NaIrSe2 (space group #164) was studied in PET-OMat-S (machine-learned potential), where its c44 equals 21.32 GPa, its ν_VRH equals 0.270, its isotropic aggregate V_P equals 3.750 km s⁻¹, its polycrystalline transverse sound velocity equals 2.106 km s⁻¹ and its θ_D from the mean sound velocity equals 252.2 K.
Within PET-MAD-S 1.6 (machine-learned potential), AgPbSeI (space group R3m) is found to have a c44 of 8.83 GPa, a ν_VRH of 0.396, an isotropic aggregate V_P of 2.574 km s⁻¹, a polycrystalline transverse sound velocity of 1.069 km s⁻¹ and a θ_D from the mean sound velocity of 116.6 K.
ZrAgAl2 (space group #123) was studied in EAM (force field), where its c44 equals 22.57 GPa, its ν_VRH equals 0.445, its isotropic aggregate V_P equals 3.960 km s⁻¹, its polycrystalline transverse sound velocity equals 1.248 km s⁻¹ and its θ_D from the mean sound velocity equals 160.2 K.
Within GGA-PBEsol, Na2SeI4 (space group #139) is found to have a c44 of -0.16 GPa.
Cd2Ge (space group #225) was studied in HSE, where its c44 equals 19.48 GPa, its ν_VRH equals 0.348, its isotropic aggregate V_P equals 3.281 km s⁻¹, its polycrystalline transverse sound velocity equals 1.583 km s⁻¹ and its θ_D from the mean sound velocity equals 184.8 K.
Within vdW-DF, SbInS3 (space group #161) is found to have a c44 of 3.62 GPa.
Mn2OsAl3 (space group #123) was studied in r²SCAN (remark: doubtful), where its c44 equals 116.2 GPa, its ν_VRH equals 0.232, its isotropic aggregate V_P equals 5.815 km s⁻¹, its polycrystalline transverse sound velocity equals 3.434 km s⁻¹ and its θ_D from the mean sound velocity equals 473.3 K.
Within SevenNet-0 (machine-learned potential), Zn2HfGeO6 (space group R3) is found to have a c44 of 66.44 GPa, a ν_VRH of 0.336, an isotropic aggregate V_P of 6.112 km s⁻¹, a polycrystalline transverse sound velocity of 3.040 km s⁻¹ and a θ_D from the mean sound velocity of 456.0 K.
Within GGA-PBEsol, Ge2SSe (space group #166) is found to have a c44 of 72.99 GPa, a ν_VRH of 0.202, an isotropic aggregate V_P of 5.112 km s⁻¹, a polycrystalline transverse sound velocity of 3.124 km s⁻¹ and a θ_D from the mean sound velocity of 377.0 K.
Within GGA-PBEsol, Sc5CuS8 (space group F-43m) is found to have a c44 of 31.05 GPa, a ν_VRH of 0.365, an isotropic aggregate V_P of 6.024 km s⁻¹, a polycrystalline transverse sound velocity of 2.776 km s⁻¹ and a θ_D from the mean sound velocity of 340.4 K.
La2Rh3Hg (space group R-3m) was studied in PET-MAD-S 1.6 (machine-learned potential), where its c44 equals 29.80 GPa, its ν_VRH equals 0.343, its isotropic aggregate V_P equals 3.939 km s⁻¹, its polycrystalline transverse sound velocity equals 1.927 km s⁻¹ and its θ_D from the mean sound velocity equals 236.9 K.
RbLi2InBr6 (space group #148) was studied in PET-MAD-S 1.6 (machine-learned potential), where its c44 equals 4.93 GPa, its Γ-point frequency of the computational cell's topmost phonon branch equals 273.8 cm⁻¹, its ν_VRH equals 0.279, its isotropic aggregate V_P equals 2.628 km s⁻¹, its polycrystalline transverse sound velocity equals 1.455 km s⁻¹ and its θ_D from the mean sound velocity equals 150.7 K.
Within MACE-MPA-0 (machine-learned potential), Zr2SiP3 (space group #115) is found to have a c44 of 68.76 GPa, a ν_VRH of 0.246, an isotropic aggregate V_P of 7.250 km s⁻¹, a polycrystalline transverse sound velocity of 4.207 km s⁻¹ and a θ_D from the mean sound velocity of 545.6 K.
Ca2InSn (space group #123) was studied in PET-OMat-S (machine-learned potential), where its c44 equals 28.48 GPa, its ν_VRH equals 0.180, its isotropic aggregate V_P equals 3.953 km s⁻¹, its polycrystalline transverse sound velocity equals 2.469 km s⁻¹ and its θ_D from the mean sound velocity equals 265.6 K.
Cr3Ga2 (space group #127) was studied in MACE-MPA-0 (machine-learned potential) (remark: not the ground state), where its c44 equals 133.8 GPa, its ν_VRH equals 0.205, its isotropic aggregate V_P equals 5.635 km s⁻¹, its polycrystalline transverse sound velocity equals 3.432 km s⁻¹ and its θ_D from the mean sound velocity equals 468.2 K.
Mn2CoZnC (space group P4/mmm) was studied in PET-OMat-S (machine-learned potential), where its c44 equals 70.47 GPa, its ν_VRH equals 0.267, its isotropic aggregate V_P equals 5.773 km s⁻¹, its polycrystalline transverse sound velocity equals 3.254 km s⁻¹ and its θ_D from the mean sound velocity equals 484.4 K.
Within PET-OMat-S (machine-learned potential), NiRhAl4 (space group #156) is found to have a c44 of 55.19 GPa, a ν_VRH of 0.292, an isotropic aggregate V_P of 6.115 km s⁻¹, a polycrystalline transverse sound velocity of 3.315 km s⁻¹ and a θ_D from the mean sound velocity of 452.3 K.
Within PET-OMAD-S (machine-learned potential), In2GaAl2As5 (space group #119) is found to have a c44 of 39.01 GPa, a ν_VRH of 0.290, an estimated Vickers hardness (empirical correlation) of 4.470 GPa, an isotropic aggregate V_P of 4.537 km s⁻¹, a polycrystalline transverse sound velocity of 2.469 km s⁻¹ and a θ_D from the mean sound velocity of 280.9 K.
InAl6Sb7 (space group #146) was studied in SevenNet-0+D3(BJ) (machine-learned potential), where its c44 equals 14.89 GPa, its ν_VRH equals 0.361, its estimated Vickers hardness (empirical correlation) equals 2.452 GPa, its isotropic aggregate V_P equals 4.090 km s⁻¹, its polycrystalline transverse sound velocity equals 1.906 km s⁻¹ and its θ_D from the mean sound velocity equals 205.7 K.
In3GaS3Se3 (space group R3) was studied in GGA-PBEsol, where its c44 equals 14.90 GPa, its ν_VRH equals 0.373, its isotropic aggregate V_P equals 4.274 km s⁻¹, its polycrystalline transverse sound velocity equals 1.921 km s⁻¹ and its θ_D from the mean sound velocity equals 228.0 K.
La2CN2O2 (space group P-3m1) was studied in PET-MAD-S 1.6 (machine-learned potential), where its c44 equals 8.36 GPa and its ν_VRH equals 0.405.
chalcopyrite CdSiAs2 (space group I-42d) was studied in PET-OMAD-S (machine-learned potential), where its c44 equals 40.75 GPa, its ν_VRH equals 0.293, its isotropic aggregate V_P equals 4.587 km s⁻¹, its polycrystalline transverse sound velocity equals 2.481 km s⁻¹ and its θ_D from the mean sound velocity equals 286.8 K.
CaRh4P3 (space group #123) was studied in PET-MAD-S 1.6 (machine-learned potential), where its c44 equals 70.80 GPa, its ν_VRH equals 0.257, its isotropic aggregate V_P equals 5.871 km s⁻¹, its polycrystalline transverse sound velocity equals 3.359 km s⁻¹ and its θ_D from the mean sound velocity equals 450.5 K.
Y2AsP (space group #123) was studied in SevenNet-0 (machine-learned potential), where its c44 equals 27.41 GPa, its ν_VRH equals 0.291, its isotropic aggregate V_P equals 5.120 km s⁻¹, its polycrystalline transverse sound velocity equals 2.780 km s⁻¹ and its θ_D from the mean sound velocity equals 320.0 K.